Simulation summary

crystal; symmetry; theory; mean atomic volume [Å³ per atom]
Zr2Sb; C2/m; DFT (r2SCAN); 22.7
Co2RhNi2Al5; Amm2; PET-OMat-S (machine-learned potential); 12.2